With vdW-DF-cx, we obtain for BaTl2O4 (Cmcm) a density of states N(E) averaged over approximately EF ± 0.4 eV of 0.302 states/eV per atom. With DFT (r2SCAN), we obtain for La2Cu2S5 (P4_2/m) a density of states N(E) averaged over approximately EF ± 0.4 eV of 0.330 states/eV per atom. With vdW-DF, we obtain for Mg4Pt2InAl (P-6m2) a density of states N(E) averaged over approximately EF ± 0.4 eV of 0.290 states/eV per atom. With DFT (r2SCAN), we obtain for Al substituting for Zn in VMnRuZn (F-43m) (1 of 8 replaced) (remark: doubtful) a density of states N(E) averaged over approximately EF ± 0.4 eV of 0.627 states/eV per atom, a spin polarization ratio near the Fermi energy of -41.69 %, a M_tot per cell of 15.68 Bohr magnetons and a maximum spin magnetic moment on a single atom of 3.281 Bohr magnetons.